Computed values

Compound  Space group  Functional  Result
Nb6PtAl  Pm-3, no. 200  DFT-PBEsol  unit-cell volume (Z = 1) 135.5 Å³
Fe3Co4Sn2  P-3m1, no. 164  PET-OMat-S (machine-learned potential)  unit-cell volume 119.2 Å³; number of atoms in the cell 9
anatase-type SnO2  I41/amd, no. 141  SevenNet-l3i5 (machine-learned potential)  unit-cell volume (12 atoms) 170.5 Å³
SrLuF5  Immm  DFT-r2SCAN  unit-cell volume (14 atoms) 269.1 Å³